Computed values

lithium iron arsenide [I-4m2], u: 9.0, j: 1.0, double counting: fixed, bands: r2scan, kelvin: 600, wavelength: 5000 | r²SCAN+DMFT at 600 K with U = 9 eV, J = 1 eV, no U on the anions and a fixed double counting | band gap in the paramagnetic state (DMFT optics): 0.0 eV | DMFT-calculated reflectivity R at λ = 5000 nm: 77 % | DMFT-calculated linear absorption coefficient for 5000 nm light: 19.3 per μm | conductivity spectral weight from 0 to 0.5 eV in DMFT, normalised to its band-theory value: 43 % | DMFT solar absorptance of a flat metal surface: 51 % | T_vis of a 10 nm metal film from DMFT: 47 %